Calculated properties

ordered GaSb0.75As0.25 (space group P-43m), Cd_i by r²SCAN+rVV10, against HSE06's band edges -> donor ionization energy 0.06 eV, depth of the deepest CTL from the closest band edge 0.11 eV
orthorhombic bismuth metasilicate (space group Cmc21), Ca_Bi by r²SCAN, against HSE06's band edges -> donor ionization energy 3.33 eV, acceptor ionization energy 0.69 eV, depth of the deepest CTL from the closest band edge 0.69 eV